First-principles data

Calculations on MgBeSe2 (space group I-42d) with r²SCAN yield a phonon free energy at 50 K of 46 meV atom⁻¹, a phonon free energy at 100 K of 43 meV atom⁻¹, a phonon free energy at 200 K of 29 meV atom⁻¹, a phonon free energy at 298 K of 5 meV atom⁻¹, a phonon free energy at 600 K of -107 meV atom⁻¹ and a phonon free energy at 1000 K of -314 meV atom⁻¹.
With rVV10, we obtain for a sheet of ZrMoS2Te2 (space group Cm) (2 layers) a cleaving energy of 0.49 J m-2.
With r2SCAN+rVV10, we obtain for C6H12BNO6 (space group C222_1, no. 20) a m_e*[100] of 5.1 m0, an electron effective mass m_e* along the c direction of 5.3 m0 and an effective electron mass in the b direction of 32 m0.
With r²SCAN, we obtain for Ta3Mn8In (space group P3m1, no. 156) a V_zz(In) of 3.26 ×10²¹ V/m², an indium electric field gradient (EFG) asymmetry parameter of 0.78, a magnitude of e²qQ/h at the In site of 60.9 MHz and a highest zero-field quadrupole resonance frequency of the In nuclei of 9.63 MHz.
Calculations on La2N2S (space group C2/c, no. 15) with r2SCAN with spin–orbit coupling (remark: The undoped crystal's own electrons and holes change the coefficient by 10 μV/K or more up to 10¹⁹ per cm³ at 900 K, and the second set's often at heavier doping and lower temperature too. Those values hang on the gap, and on giving electrons and holes the same relaxation time. r2SCAN usually makes a gap too narrow. HSE06 gives these bands a gap of 1.26 eV) yield an electrical conductivity per relaxation time σ/τ of the undoped material in its most conductive direction at 600 K of 0.0074 ×10¹⁸ per Ω m s, an electrical conductivity per relaxation time σ/τ of the undoped material in its most conductive direction at 900 K of 0.23 ×10¹⁸ per Ω m s, a σ_2/τ (undoped, 600 K) of 0.0039 ×10¹⁸ per Ω m s, a σ_2/τ (undoped, 900 K) of 0.10 ×10¹⁸ per Ω m s, an undoped σ/τ along the least conducting axis at 600 K of 0.0022 ×10¹⁸ per Ω m s and an undoped σ/τ along the least conducting axis at 900 K of 0.057 ×10¹⁸ per Ω m s.
Calculations on Ti2Mo2C3 (space group C2/m, no. 12) (biaxially strained by +2.25% in the (001) plane) with HSE06 (remark: without LO-TO splitting) yield a highest optical phonon frequency at Γ of 741 cm^-1.
Calculations on Ti3Rh2Au (space group P4/mmm) with r2SCAN with spin–orbit coupling yield a m_orb(Rh) for M ∥ c of 0.000 μB, a m_orb(Au) for M ∥ c of 0.008 μB, a m_orb(Rh) for M ∥ a of 0.002 μB and a m_orb(Au) for M ∥ a of -0.003 μB.
With r²SCAN, we obtain for Tl2CrO4 (space group Pnma) a calculated band-gap energy of 2.50 eV.
Calculations on Cs4RbPu3O12 (space group I4/mmm, no. 139) with r2SCAN+U yield a number of electrons in occupied 5p states per Cs atom of 5.9, a DOS-weighted average of E − E_VBM over occupied Cs 5p states of -6.74 eV, a number of electrons in occupied 4p states per Rb atom of 5.9, a DOS-weighted average of E − E_VBM over occupied Rb 4p states of -9.55 eV, a number of electrons in occupied 6d states per Pu atom of 1.6 and a DOS-weighted average of E − E_VBM over occupied Pu 6d states of -3.54 eV.
Calculations on Na2CuHgF6 (space group P2_1/c, no. 14) with r2SCAN+U yield a net magnetic moment μ of 0.00 μ_B/atom.
Calculations on SnRuTe (space group P2_1/c, no. 14) with HSE06 yield a calculated band-gap energy of 0.63 eV.
With r2SCAN with HSE06 band edges, we obtain for ZrO2 with a Cu3Hf overlayer (remark: a learned potential made the glass; doubtful) a p-SBH of 4.045 eV.
Calculations on hexagonal Be(0001) grown on orthorhombic InVO4(011) with r2SCAN+rVV10 yield a shortest distance across the interface of 1.55 Å and an interface dipole potential of 0.404 eV.
With r²SCAN, we obtain for Ca6IrZn (space group Amm2, no. 38) a ρλ product along the least favorable axis of 31.4 ×10⁻¹⁶ Ω m² and a transport spin polarization of 5 %.
Calculations on Ag2Ga2GeO6 (space group C2/m, no. 12) with r2SCAN with spin–orbit coupling yield a σ/τ (undoped, 900 K) of 0.0013 ×10¹⁸ per Ω m s.
Calculations on VPt2Al4 (space group R-3m, no. 166) with HSE06 (remark: not the ground state) yield a net magnetic moment μ of 0.00 μ_B/atom.
Calculations on CoNi4Al5 (space group P3m1, no. 156) (at 4 gigapascals) with GGA-PBEsol yield a net magnetic moment μ of 0.11 μ_B/atom.
With r2SCAN+rVV10, we obtain for Ag2BiTe3 (space group P2_1/m, no. 11) a density of states at the Fermi level with spin-orbit coupling of 0.48 per eV per atom.
With r²SCAN, we obtain for Ti2CAs (space group R3m, no. 160) a free-carrier plasma frequency of 4.57 eV, a r.m.s. Fermi speed of 4.10 ×10⁵ m/s, a ρλ of 9.99 ×10⁻¹⁶ Ω m², a minimum plasma frequency of 4.34 eV, a maximum plasma frequency of 4.99 eV and a ρλ along the most favorable axis of 8.21 ×10⁻¹⁶ Ω m².
Calculations on NaTlMg2F6 (space group P4/mmm, no. 123) with r2SCAN with spin–orbit coupling yield an energy separation of the spin-split valence bands of 0.00 meV, an α (VB spin splitting) of 0.00 eV Å, a conduction-band spin splitting of 0.00 meV and a CB spin-splitting coefficient α of 0.00 eV Å.
Calculations on SrAl2Te4 (space group P4/nbm, no. 125) with r2SCAN and r2SCAN+rVV10 yield an ε(0) of 10.2.
Calculations on TiMn2B4 (space group Immm, no. 71) with r2SCAN with spin–orbit coupling yield a Ti orbital moment for magnetization along the b axis of -0.008 μB.
Calculations on RbEuS2 (space group R-3m, no. 166) with r2SCAN+rVV10 yield a dip position in the reflection spectrum of 570 nm and a reflectance at the dip of 11 %.
With r²SCAN, we obtain for Ti3BO (space group Pmn21) (no spin) a formation energy from the elements of -1.55 eV per atom.